When LiCaTeI [R3m] is calculated with PET-OMat-S+D3(BJ) (machine-learned potential), the lowest optical phonon at the zone centre (negative if imaginary) is 16.76 cm⁻¹. We ran GGA-PBEsol on PbLi₂GeS₄ [I-42m] and found that its lowest optical phonon at the zone centre (negative if imaginary) is 40.72 cm⁻¹, its mean lattice thermal conductivity at 300 K is 0.902 W/(m K), its lattice thermal conductivity across the c axis at 300 K is 0.971 W/(m K), its lattice thermal conductivity along the c axis at 300 K is 0.766 W/(m K) and its mean lattice thermal conductivity at 300 K with a single isotope of each element is 0.914 W/(m K). We ran GGA-PBEsol on AgSrGe₃ [I4mm] and found that its lowest optical phonon at the zone centre (negative if imaginary) is 72.02 cm⁻¹, its resistivity from phonons at 300 K (in the basal plane) is 18.66 μΩ cm, its resistivity from phonons at 300 K (along c) is 142.0 μΩ cm, its electron-phonon coupling constant λ is 0.622 and its electrons' mean free path at 300 K is 7.402 nm. We ran HSE on MgCuAgSc [F-43m] and found that its lowest optical phonon at the zone centre (negative if imaginary) is 84.67 cm⁻¹. We ran LDA on ScCoFeGe2 [I-4m2] (-1.5% biaxial strain in the (001) plane) and found that its lowest optical phonon at the zone centre (negative if imaginary) is 145.7 cm⁻¹. We ran GGA-PBEsol on ZnRh₂Ba₂ [R-3m] and found that its lowest optical phonon at the zone centre (negative if imaginary) is 28.49 cm⁻¹. When scandium niobate [C2/m] (biaxial ε∥ = +1.6%, (001) plane) is calculated with GGA-PBEsol, the lowest optical phonon at the zone centre (negative if imaginary) is 38.18 cm⁻¹. When Co₂Pd₃Mg [P-3m1] is calculated with PET-OMat-S (machine-learned potential), the lowest optical phonon at the zone centre (negative if imaginary) is 52.78 cm⁻¹. We ran GGA-PBEsol on silicon disulfide [P3₂21] (under an applied pressure of 3 GPa) and found that its lowest optical phonon at the zone centre (negative if imaginary) is 72.13 cm⁻¹, its mean electronic relative permittivity is 6.811, its long-wavelength refractive index (mean over directions) is 2.610 and its birefringence (extraordinary less ordinary index) is 0.181. When YMgNS [R-3m] is calculated with rVV10, the lowest optical phonon at the zone centre (negative if imaginary) is 50.33 cm⁻¹. We ran GGA-PBEsol on Cd₂SnSiBi₄ [I-4] and found that its lowest optical phonon at the zone centre (negative if imaginary) is 11.26 cm⁻¹. When Au₃AsTe₄ [I-42m] (biaxial ε∥ = +0.75%, (001) plane) is calculated with r²SCAN, the lowest optical phonon at the zone centre (negative if imaginary) is 23.27 cm⁻¹. When Si₃As₄ [P-43m] is calculated with BLYP, the lowest optical phonon at the zone centre (negative if imaginary) is 104.3 cm⁻¹. We ran SevenNet-0 (machine-learned potential) on CuRbCs₄O₂Te [P4/mmm] ([110]–[001] shear strain: +1.12%) and found that its lowest optical phonon at the zone centre (negative if imaginary) is 30.00 cm⁻¹. When GaIn₆As₃Sb₄ [Cm] (under an applied pressure of 1 GPa) is calculated with GGA-PBEsol, the lowest optical phonon at the zone centre (negative if imaginary) is 30.60 cm⁻¹. When BaSnTe2 [R-3m] is calculated with PET-OMat-S (machine-learned potential), the lowest optical phonon at the zone centre (negative if imaginary) is 42.76 cm⁻¹. We ran HSEsol on Cu₂LiAgBr₄ [I222] (in the KLiCu₂Br₄ lattice) and found that its lowest optical phonon at the zone centre (negative if imaginary) is -31.38 cm⁻¹. When hexagonal hafnium diboride (+3% strain along the [0001] axis, no transverse cell relaxation) is calculated with GGA-PBEsol, the lowest optical phonon at the zone centre (negative if imaginary) is 425.4 cm⁻¹. We ran GGA-PBEsol on GaInV₁₀ [C2/m] (biaxial ε∥ = +2%, (100) plane) and found that its lowest optical phonon at the zone centre (negative if imaginary) is 57.39 cm⁻¹. We ran GGA-PBEsol on NiFe₄Ti₅ [P4/mmm] and found that its lowest optical phonon at the zone centre (negative if imaginary) is 68.53 cm⁻¹. We ran PET-OMat-S+D3(BJ) (machine-learned potential) on RuNbP [F-43m] and found that its lowest optical phonon at the zone centre (negative if imaginary) is 259.6 cm⁻¹. We ran PET-OMAD-S (machine-learned potential) on PtPdSi [Pnma] and found that its lowest optical phonon at the zone centre (negative if imaginary) is 58.49 cm⁻¹. When W3Cr5 [P4/mmm] is calculated with HSE, the lowest optical phonon at the zone centre (negative if imaginary) is 72.06 cm⁻¹. We ran GGA-PBEsol on TaTiCSi [Pmm2] and found that its lowest optical phonon at the zone centre (negative if imaginary) is 78.48 cm⁻¹.